Calculated properties

When non-crystalline HfLuON (34.1 at.% Hf, 5.1 at.% Lu, 30.4 at.% O and 30.4 at.% N) is calculated with r²SCAN with HSE06's shift (remark: a learned potential made the glass), the calculated E$_g$ (Tauc) is 3.31 eV and the index of refraction (n) for 633 nm light is 2.447.